DFT results

Calculations on Mg5ZnSb4 (P3m1) (temperature: 300, bands: hse06, carriers: electrons, doping: 19) with strained cells' stresses (r2SCAN) yield a longitudinal modulus used as AMSET input of 77 GPa. With strained cells' stresses (r2SCAN+rVV10), we obtain for tetragonal SnZnHgTe₄ (P-42₁m) (temperature: 600, bands: hse06, carriers: electrons, doping: 19) a longitudinal modulus used as AMSET input of 50 GPa. With strained cells' stresses (r2SCAN+rVV10), we obtain for cubic BeZn₃Te₄ (P-43m) a longitudinal modulus used as AMSET input of 92 GPa. Calculations on monoclinic PdS₂ (P2₁/c) (temperature: 600, bands: hse06, carriers: electrons, doping: 19) with strained cells' stresses (r2SCAN+rVV10) yield a longitudinal modulus used as AMSET input of 85 GPa.